First-principles data

With MACE-MPA-0 (machine-learned potential), we obtain for AgZnBi (C2/m) a unit cell volume (12 atoms) of 279.5 Å³.